Zr7P4 in C2/m by DFT-PBEsol → total e–ph coupling constant 0.38, percentage of the electron-phonon coupling constant λ from the three lowest branches 15 %, T$_{c}$ 0.22 K, T$_{c}$ (anisotropic) 0.24 K, critical temperature T$_{c}$ estimated with McMillan's equation 0.27 K, Allen–Dynes T$_{c}$ 0.27 K
tetragonal NiPRh in P4/nmm by DFT-r2SCAN → total e–ph coupling constant 0.16, percentage of the electron-phonon coupling constant λ from the three lowest branches 47 %, T$_{c}$ 0.00 K, T$_{c}$ (anisotropic) 0.00 K, electronic specific heat coefficient γ including electron-phonon enhancement 0.96 mJ/(K² mol of formula units), DOS at E$_{F}$ summed over both spin channels 0.12 per eV per atom
hexagonal CuEuSb in P6$_{3}$/mmc by DFT-PBEsol → electron-phonon coupling strength in the minority spin channel 0.016, spin-resolved λ$_{tr}$ for the minority channel 0.016
tetragonal CaPt$_{2}$Y in P4/mmm by DFT-r2SCAN → total e–ph coupling constant 0.21, percentage of the electron-phonon coupling constant λ from the three lowest branches 43 %, T$_{c}$ 0.00 K, T$_{c}$ (anisotropic) 0.00 K, electronic specific heat coefficient γ including electron-phonon enhancement 4.6 mJ/(K² mol of formula units), DOS at E$_{F}$ summed over both spin channels 0.40 per eV per atom